Calculated properties

The (010) facet of In2Zn4As3I5 [Pmm2] was studied in r2SCAN+rVV10, where its surface ionization potential equals 5.5 eV.